Simulation summary

## SnWMo2O8 (space group Cm), temperature: 300, carriers: electrons, doping: 19
AMSET in r2SCAN with spin-orbit coupling results
AMSET-calculated electron mobility μe at 300 K: 6 cm²/Vs
n-type Seebeck coefficient S (10¹⁹ cm⁻³, 300 K, AMSET): -474 uV/K
maximum n-type power factor at 300 K (AMSET): 10.7 μW/(cm K²)